Simulation summary

potassium nickel selenide KNi₂Se₂ (I4/mmm, tetragonal) | SevenNet-0 (machine-learned potential) | conventional cell volume (10 atoms): 209.0 Å³
Sr₂AgAu₃Al₄ intermetallic (P4̄m2, tetragonal) | DFT-r2SCAN | conventional cell volume (Z = 1): 213.2 Å³
Sr2PbO4-type cadmium stannate | HISS | conventional cell volume (Z = 2): 174.0 Å³
C9H10NO9Sm (P-1) | r²SCAN+rVV10 | conventional cell volume: 603.0 Å³ | number of formula units Z: 2 | volume per atom: 10.05 Å³
Li5Ir2 (P4/mbm) | r²SCAN+rVV10 | conventional cell volume: 206.2 Å³ | number of formula units Z: 2 | volume per atom: 14.73 Å³
ZrSi₃O₈ (Fmm2, orthorhombic) | DFT (LDA) | conventional cell volume (48 atoms): 966.4 Å³ | volume per atom: 20.13 Å³
ScNiGe (Pnma) | DFT-r2SCAN | conventional cell volume (Z = 4): 185.2 Å³
niobium tantalum ruthenium carbide NbTaRuC (P6̄m2, hexagonal) | r²SCAN+SOC | conventional cell volume: 110.2 Å³ | number of atoms in the cell: 8
AlB2-type Ga₂Ba | DFT-PBEsol | conventional cell volume (Z = 1): 83.40 Å³
copper magnesium fluoride CuMgF₄ (Cmmm, orthorhombic) | DFT-r2SCAN | conventional cell volume (Z = 2): 136.1 Å³
cesium potassium scandium bromide Cs₂KScBr₆ (Fm3̄m, cubic) | r²SCAN+rVV10 | conventional cell volume (Z = 4): 1471 Å³ | volume per atom: 36.77 Å³
MoLuO₄I (C2/m, monoclinic) | PET-MAD-S 1.6 (machine-learned potential) | conventional cell volume: 525.9 Å³ | number of formula units Z: 4 | volume per atom: 18.78 Å³
Sc2CoAg (P4/mmm) | DFT-r2SCAN | conventional cell volume: 71.15 Å³ | number of atoms in the cell: 4
Mn₅As₂Te₂ (P3̄m1, trigonal) | r²SCAN+rVV10 | conventional cell volume (9 atoms): 186.7 Å³
strontium platinum arsenide SrPtAs₂ (P2/m, monoclinic) | PET-OMAD-S (machine-learned potential) | conventional cell volume (4 atoms): 92.54 Å³
LiAg₂AsTe₄ (I4̄, tetragonal) | HISS+SOC | conventional cell volume: 495.0 Å³ | number of formula units Z: 2
Hf2W2Os3 (I4/mmm) | DFT-r2SCAN | conventional cell volume: 229.6 Å³ | number of atoms in the cell: 14
Sr₄MgZn₃ intermetallic (P4/mmm, tetragonal) | DFT-r2SCAN | conventional cell volume: 248.9 Å³ | number of formula units Z: 1
PdTeO₄ (P2/m, monoclinic) | r²SCAN+rVV10 | conventional cell volume: 78.06 Å³ | number of atoms in the cell: 6
potassium osmium oxide KOs₂O₆ (Fm3̄m, cubic) | DFT-PBEsol | conventional cell volume: 438.8 Å³ | number of formula units Z: 4
yttrium scandium aluminum nitride Y₃Sc₂Al₂N₇ (R3̄m, rhombohedral) | PET-MAD-S 1.6 (machine-learned potential) | conventional cell volume (hexagonal axes, 42 atoms): 497.2 Å³ | volume per atom: 11.84 Å³
sodium lithium chloride NaLi₅Cl₆ (C2/m, monoclinic) | DFT-r2SCAN | conventional cell volume (Z = 2): 423.8 Å³
barium gold arsenide Ba₂AuAs (Cmcm, orthorhombic) | DFT-r2SCAN | conventional cell volume (16 atoms): 597.3 Å³
LiCO₂ (P2₁/c, monoclinic) | SevenNet-0 (machine-learned potential) | conventional cell volume (16 atoms): 160.8 Å³